Computed values

yttrium scandium nitride (YScN2) (space group R-3m), (21-34) facet, YScN2 termination above YScN2, from the bulk band edges by hybrid DFT (HSE06) -> surface electron affinity 2.8 eV